| formula | symmetry | method | result |
|---|---|---|---|
| IrPb | Cmcm, No. 63 | DFT-r2SCAN | unit cell volume 168.1 Å³; number of atoms in the cell 8 |
| LuCd4O(BO3)3 | Cm | revPBE | volume of the unit cell 450.0 Å³; number of formula units Z 2 |
| Ba2Mg3HfZrCo2 | Pm, No. 6 | PET-OMat-S (machine-learned potential) | volume of the unit cell (Z = 1) 227.4 Å³ |
| Zr2AlSi2 | Immm, No. 71 | MS-PBEl | unit cell volume 172.5 Å³; number of formula units Z 2 |
| IrAg2Cu3 | P2/m | DFT-r2SCAN | volume of the unit cell 82.94 Å³; number of atoms in the cell 6 |
| Sb2Te2Se | Pnma, No. 62 | r2SCAN+rVV10 | unit cell volume (Z = 4) 684.0 Å³ |
| CaInF6 | Fm-3m, No. 225 | DFT-r2SCAN | unit cell volume (Z = 4) 645.6 Å³ |
| Be4Ga5Al3O16 | P-1 | DFT-r2SCAN | unit cell volume 243.0 Å³; number of formula units Z 1 |
| tribarium tungstate | R-3, No. 148 | DFT-r2SCAN | unit cell volume (hexagonal axes, Z = 6) 1110 Å³; volume per atom 18.51 Å³ |
| ZrTi2N | Cmmm, No. 65 | WC | volume of the unit cell (8 atoms) 118.0 Å³ |
| Ga6PAs5 | P3m1, No. 156 | GFN1-xTB (tight binding) | cell volume V 285.6 Å³; number of atoms in the cell 12 |
| Al17P18H3 | Cm, No. 8 | DFT-r2SCAN | unit-cell volume 1496 Å³; number of formula units Z 2 |
| Nb2PtAl3 | R-3m, No. 166 | DFT-PBEsol | conventional cell volume (hexagonal axes, Z = 3) 278.3 Å³ |
| Zr6CoAl2 | P-62m, No. 189 | DFT-PBEsol | cell volume V 175.6 Å³; number of formula units Z 1 |
| ordered Ga0.5In0.5N | Cm, No. 8 | DFT (LDA) | unit-cell volume (32 atoms) 416.6 Å³ |
| Al5BP6 | P3m1, No. 156 | MACE-MPA-0 (machine-learned potential) | unit-cell volume 232.5 Å³; number of formula units Z 1 |
| SrGeO3 | Pm-3m | optB86b-vdW | cell volume V 55.90 Å³; number of formula units Z 1 |
| SrSiH | R-3m | DFT-r2SCAN | volume of the conventional unit cell (hexagonal axes) 358.0 Å³; number of formula units Z 6 |
| InAl2Sb3 | I-4m2, No. 119 | DFT-HSE06 | volume of the unit cell 373.6 Å³; number of atoms in the cell 12 |
| MgSnSe2 | P4/mmm, No. 123 | WC | conventional cell volume (Z = 1) 97.62 Å³ |
| RuV2O7 | C2/m | r2SCAN+rVV10 | cell volume (Z = 2) 270.2 Å³ |
| Ru3AgCu2 | P4/mmm, No. 123 | SG4 | unit cell volume (Z = 1) 80.18 Å³ |
| FeB-type HfSi | Pnma | DFT-PBEsol | unit cell volume 133.7 Å³; number of atoms in the cell 8 |
| Co2F7 | P1 | DFT-r2SCAN | unit cell volume (Z = 1) 109.7 Å³ |
| Sr12GdBi11Cu12S36 | Pm, No. 6 | DFT-r2SCAN | volume of the conventional unit cell 1637 Å³; number of atoms in the cell 72 |
| Cs3K3HgCl8 | R-3m, No. 166 | r2SCAN+rVV10 | volume of the conventional unit cell (hexagonal axes) 1629 Å³; number of formula units Z 3 |
| InAlPAs | R3m, No. 160 | DFT-PBEsol | conventional cell volume (hexagonal axes) 288.7 Å³; number of formula units Z 3; volume per atom 24.06 Å³ |
| Ba3SrZn2As2Sb2 | Pm, No. 6 | MACE-MPA-0 (machine-learned potential) | cell volume 349.9 Å³; number of atoms in the cell 10 |
| Y4Hf3ZrP4 | C2/m | DFT-r2SCAN | unit cell volume 496.4 Å³; number of formula units Z 2; volume per atom 20.68 Å³ |
| YAuTe2 | Cc, No. 9 | r2SCAN+rVV10 | unit cell volume (16 atoms) 482.2 Å³ |
| CeCoFe2O6 | Pnn2, No. 34 | r2SCAN+U | volume of the conventional unit cell (Z = 2) 240.4 Å³ |
| FrCdCmTe3 | Cmcm, No. 63 | r2SCAN+rVV10 | unit cell volume (24 atoms) 925.2 Å³; volume per atom 38.55 Å³ |